Q: What does DFT (r2SCAN) give for YZnPO in R-3m?
A: The highest polar longitudinal frequency is 578 cm-1.

Q: What does r2SCAN and r2SCAN+rVV10 give for C10H8ClCuN2S in P-1?
A: The highest polar longitudinal frequency is 3227 cm-1.

Q: What does r2SCAN and r2SCAN+rVV10 give for trigonal AlSiAsS in P3m1?
A: The highest polar longitudinal frequency is 515 cm-1.

Q: What does DFT (r2SCAN) give for hexagonal Ba3MgTiWO9 in P6_3mc?
A: The highest polar longitudinal frequency is 826 cm-1.

Q: What does r2SCAN+U and PBEsol+U give for monoclinic BaCo3O6 in C2/m?
A: The highest polar longitudinal frequency is 677 cm-1.

Task: estimate the DFT (r2SCAN) result for Mg5CdO6 in C2/m.
Answer: highest polar longitudinal frequency 684 cm-1

Q: What does r2SCAN and r2SCAN+rVV10 give for rhombohedral MoTeS in R3m?
A: The highest polar longitudinal frequency is 417 cm-1.

Task: estimate the DFT (r2SCAN) result for monoclinic Cd2P3I in C2/c.
Answer: highest polar longitudinal frequency 438 cm-1